Calculated properties

Task: estimate the r2SCAN+rVV10 result for AcF2I [P-3m1].
Answer: ΔE(VB1–VB2) 0.00 eV

Q: What does r²SCAN give for AlFrO8S2 [P-3]?
A: The ΔE(VB1–VB2) is 0.00 eV.

Task: estimate the r2SCAN+rVV10 result for CsMgPS4 [P21/m].
Answer: ΔE(VB1–VB2) 0.08 eV

Task: estimate the r²SCAN result for As2KO7Y [C2].
Answer: ΔE(VB1–VB2) 0.01 eV

Q: What does r²SCAN give for Li3P2Sc [P-3m1]?
A: The ΔE(VB1–VB2) is 0.41 eV.

Q: What does r²SCAN give for BaGaH5 [P21]?
A: The ΔE(VB1–VB2) is 0.31 eV.

Task: estimate the r²SCAN result for tetragonal yttrium oxyfluoride [P4/nmm].
Answer: ΔE(VB1–VB2) 0.32 eV

Q: What does r²SCAN give for Na2CaPbF6 [R3]?
A: The ΔE(VB1–VB2) is 1.57 eV.